Task: estimate the r2SCAN meta-GGA result for Zn2Pd5Ca3 (P4/mbm, No. 127).
Answer: hyperbolic bandwidth 0.00 eV and average interband contribution to Im(ε) in the 800–2500 nm range 31

Task: estimate the r2SCAN+rVV10 result for Bi (Pmmn, No. 59).
Answer: hyperbolic bandwidth 0.08 eV and average interband contribution to Im(ε) in the 800–2500 nm range 69

Q: What does r2SCAN meta-GGA give for Ga2Au3Y (C2/m, No. 12)?
A: The hyperbolic bandwidth is 0.00 eV and the average interband contribution to Im(ε) in the 800–2500 nm range is 48.

Task: estimate the r2SCAN+rVV10 result for Sn3SbTe2 (I4mm, No. 107).
Answer: hyperbolic bandwidth 0.00 eV and average interband contribution to Im(ε) in the 800–2500 nm range 54

Q: What does r2SCAN meta-GGA give for YPb2 (Cmcm)?
A: The hyperbolic bandwidth is 0.00 eV and the average interband contribution to Im(ε) in the 800–2500 nm range is 41.

Q: What does r2SCAN meta-GGA give for Ca2Pt3Zn (R-3m)?
A: The hyperbolic bandwidth is 0.00 eV and the average interband contribution to Im(ε) in the 800–2500 nm range is 40.

Q: What does r2SCAN meta-GGA give for CoPd2Pt (P4/mmm)?
A: The hyperbolic bandwidth is 0.00 eV and the average interband contribution to Im(ε) in the 800–2500 nm range is 51.

Q: What does r2SCAN+rVV10 give for La6ZnN2 (I4/mmm)?
A: The hyperbolic bandwidth is 0.00 eV and the average interband contribution to Im(ε) in the 800–2500 nm range is 39.

Q: What does r2SCAN meta-GGA give for Pd3Mg9Sr (C2/m, No. 12)?
A: The hyperbolic bandwidth is 0.00 eV and the average interband contribution to Im(ε) in the 800–2500 nm range is 47.

Q: What does r2SCAN meta-GGA give for WNbTa14 (Cmmm, No. 65)?
A: The hyperbolic bandwidth is 0.00 eV and the average interband contribution to Im(ε) in the 800–2500 nm range is 18.

Task: estimate the r2SCAN meta-GGA result for Zn2Ba (C2/m, No. 12).
Answer: hyperbolic bandwidth 0.00 eV and average interband contribution to Im(ε) in the 800–2500 nm range 35

Task: estimate the r2SCAN meta-GGA result for Au2Y5Si2 (Cmce, No. 64).
Answer: hyperbolic bandwidth 0.00 eV and average interband contribution to Im(ε) in the 800–2500 nm range 33